Computed values

Calculations on Li3BiTe3 (R-3) with a learned potential, quasi-harmonic to first order, at constant pressure, on a structure that the potential relaxed and DFT didn't yield a C_p at 300 K (MLIP) of 167.3 J/(mol K). Calculations on NdBO3 (Pnma) with a learned potential, quasi-harmonic to first order, at constant pressure, on a structure that the potential relaxed and DFT didn't yield a C_p at 300 K (MLIP) of 84.0 J/(mol K). Calculations on Pd3Al7 (Im-3m) with a learned potential, quasi-harmonic to first order, at constant pressure, on a structure that the potential relaxed and DFT didn't yield a C_p at 300 K (MLIP) of 229 J/(mol K). With a learned potential, quasi-harmonic to first order, at constant pressure, on a structure that the potential relaxed and DFT didn't, we obtain for Nd4N3S (Pm-3m) a C_p at 300 K (MLIP) of 188.8 J/(mol K). With a learned potential, quasi-harmonic to first order, at constant pressure, on a structure that the potential relaxed and DFT didn't, we obtain for Mo2ZnB2 (Pmmn) a C_p at 300 K (MLIP) of 98.0 J/(mol K). Calculations on LaB2C4 (Cc) with a learned potential, quasi-harmonic to first order, at constant pressure, on a structure that the potential relaxed and DFT didn't yield a C_p at 300 K (MLIP) of 83.3 J/(mol K). With a learned potential, quasi-harmonic to first order, at constant pressure, on a structure that the potential relaxed and DFT didn't, we obtain for MoZn9 (R-3m) a C_p at 300 K (MLIP) of 248 J/(mol K). With a learned potential, quasi-harmonic to first order, at constant pressure, on a structure that the potential relaxed and DFT didn't, we obtain for TbPd2P2 (I4/mmm) a C_p at 300 K (MLIP) of 119.5 J/(mol K). With a learned potential, quasi-harmonic to first order, at constant pressure, on a structure that the potential relaxed and DFT didn't, we obtain for CePdGe (Pnma) a C_p at 300 K (MLIP) of 74.4 J/(mol K). Calculations on Li6AuZn (Fm-3m) with a learned potential, quasi-harmonic to first order, at constant pressure, on a structure that the potential relaxed and DFT didn't yield a C_p at 300 K (MLIP) of 185.6 J/(mol K). With a learned potential, quasi-harmonic to first order, at constant pressure, on a structure that the potential relaxed and DFT didn't, we obtain for Y3Au3Bi2Sb2 (I213) a C_p at 300 K (MLIP) of 248 J/(mol K). Calculations on BaZr(BO3)2 (R-3) with PET-OMAD, quasi-harmonic to first order, at constant pressure (on a structure that the potential relaxed and DFT didn't) yield a C_p at 300 K (MLIP) of 170 J/(mol K).